Formula; Space group; Functional; Result
K2AlI6O18; R-3, #148; r2SCAN meta-GGA; "average K Bader charge 0.90 e; average Al Bader charge 2.61 e; average I Bader charge 2.74 e; average O Bader charge -1.16 e"
MgZn14Ga; Amm2; r2SCAN meta-GGA; "average Mg Bader charge 1.57 e; average Zn Bader charge -0.07 e; average Ga Bader charge -0.52 e"
MoW2TlO8; P-3m1, #164; r2SCAN+U; "average Tl Bader charge 0.87 e; average W Bader charge 3.01 e; average Mo Bader charge 2.17 e; average O Bader charge -1.13 e"
V3O2F6; P-1, #2; r2SCAN+U; "average V Bader charge 2.15 e; average O Bader charge -1.06 e; average F Bader charge -0.72 e"
CrF3; P4/mbm, #127; r2SCAN+U; "average Cr Bader charge 2.12 e; average F Bader charge -0.71 e"
LaAs5; P21/m; r2SCAN meta-GGA; "average La Bader charge 1.72 e; average As Bader charge -0.34 e"
AlPdBaSi2; I-4m2, #119; r2SCAN meta-GGA; "average Ba Bader charge 1.17 e; average Pd Bader charge -0.77 e; average Al Bader charge 1.69 e; average Si Bader charge -1.04 e"
Ra2N2I; C2/c, #15; r2SCAN+rVV10; "average Ra Bader charge 1.37 e; average N Bader charge -0.96 e; average I Bader charge -0.82 e"
Zn4Sr; I4/mmm, #139; r2SCAN meta-GGA; "average Sr Bader charge 1.38 e; average Zn Bader charge -0.34 e"
CuLi8N3; C2/m, #12; r2SCAN meta-GGA; "average Li Bader charge 0.85 e; average Cu Bader charge 0.00 e; average N Bader charge -2.26 e"
C6H8N6; C2/c, #15; r2SCAN+rVV10; "average C Bader charge 0.80 e; average H Bader charge 0.10 e; average N Bader charge -0.94 e"
Sn4InMg5; P4/mmm, #123; r2SCAN meta-GGA; "average Mg Bader charge 1.47 e; average In Bader charge -1.36 e; average Sn Bader charge -1.50 e"
AgRbCsF4; Cmcm, #63; r2SCAN meta-GGA; "average Cs Bader charge 0.91 e; average Rb Bader charge 0.91 e; average Ag Bader charge 1.21 e; average F Bader charge -0.76 e"
BaPt2Ge2; Cmcm; r2SCAN meta-GGA; "average Ba Bader charge 1.37 e; average Pt Bader charge -0.87 e; average Ge Bader charge 0.18 e"
Sm2Ce2C2I2Br3; C2/m, #12; r2SCAN+rVV10; "average Ce Bader charge 1.60 e; average Sm Bader charge 1.64 e; average C Bader charge -1.39 e; average I Bader charge -0.73 e; average Br Bader charge -0.75 e"
Zn2Ag15Y2; R-3m, #166; r2SCAN meta-GGA; "average Y Bader charge 1.79 e; average Ag Bader charge -0.25 e; average Zn Bader charge 0.12 e"